First-principles data

Within DFT-PBEsol, InAl3Ga3P4Sb3 in Cm (+3% biaxial strain in the (001) plane, other dimensions held) is found to have a wavenumber of the lowest-lying optical phonon at the Brillouin zone centre (negative if imaginary) of 37.71 cm^-1. Within hybrid DFT (HSE06), a substitutional Na impurity at the Sr site (5-fold site) in Sr2HgP2 in Cmc21, No. 36 (25% Na doping) is found to have a theoretical widest gap in the density of states around EF of 1.026 eV and a theoretical energy gap between occupied and unoccupied states of 0.000 eV. Within hybrid DFT (HSE06), beta-WSi2 (-1% [0001] uniaxial strain) is found to have a theoretical Eg of 0.42 eV. When WSi2 (hexagonal, P6222) is measured, the band gap is 0.4 eV (film, from temperature dependence of resistivity, resistivity versus temperature). A substitutional Te impurity at the Se site in Ge2S3Se in Cm, No. 8 (1 in every 6 substituted) was studied in HSE06+D3(BJ) (remark: doubtful: it includes the strain energy of another functional's geometry), where its energy of substitution equals 0.60 eV. Within DFT (r2SCAN), LaHfZn2 in P4/mmm, No. 123 is found to have a volume per atom of 21.5 Å³/atom. ScIrAl in P-62m, No. 189 was studied in DFT (r2SCAN), where its average interband contribution to Im(ε) in the 800–2500 nm range equals 40. Fe7Si2O12 in C2/c was studied in r2SCAN+U, where its electron DOS mass mde equals 3.9 m_0, its effective density of states for electrons at T = 300 K equals 1.9e+20 cm^-3, its energy offset of the next same-spin conduction band equals 0.00 eV, its energy distance to the bottom of the conduction band of opposite spin equals 1.24 eV, its hole effective mass mh* equals 3.9 m_0 and its hole DOS mass mdh equals 2.3 m_0. Within DFT (r2SCAN), the 155Gd Mössbauer spectrum of Gd3FeO6 in Cmc21 is found to have an average isomer shift relative to the SmPd3 source of 0.52 mm/s. FeRh5Zn4 in P4/mmm, No. 123 was studied in DFT (r2SCAN), where its ωp equals 5.85 eV, its √⟨v_F²⟩ equals 7.03 ×10⁵ m/s, its bulk resistivity × electron mean free path equals 10.5 ×10⁻¹⁶ Ω m², its minimum plasma frequency equals 4.34 eV, its maximum Drude plasma frequency equals 6.47 eV and its best-axis ρλ equals 8.35 ×10⁻¹⁶ Ω m². BiB2O4F in P32, No. 145 was studied in DFT (r2SCAN) (remark: signs depend on the cell's orientation), where its linear electro-optic coefficient r33 equals 2.20 pm/V, its linear electro-optic coefficient r22 equals 2.06 pm/V, its linear electro-optic coefficient r51 equals 1.80 pm/V, its linear electro-optic coefficient r13 equals 1.77 pm/V, its linear electro-optic coefficient r41 equals -0.11 pm/V and its linear electro-optic coefficient r11 equals -0.04 pm/V. Sr2CdAs2 in Cmc21, No. 36 was studied in r2SCAN with spin–orbit coupling (remark: The undoped crystal's own electrons and holes change the coefficient by 10 μV/K or more up to 10¹⁸ per cm³ at 900 K, and the second set's often at heavier doping and lower temperature too. Those values hang on the gap, and on giving electrons and holes the same relaxation time. r2SCAN usually makes a gap too narrow. HSE06 gives these bands a gap of 1.19 eV), where its intrinsic σ/τ at 600 K equals 0.00021 ×10¹⁸ per Ω m s and its intrinsic σ/τ at 900 K equals 0.0095 ×10¹⁸ per Ω m s. C4H10Cl2N6O4Zn in P21/c, No. 14 was studied in r2SCAN+rVV10, where its abs(CQ) for Cl equals 6.41 MHz and its maximum chlorine nuclear quadrupole resonance (NQR) frequency equals 3.34 MHz.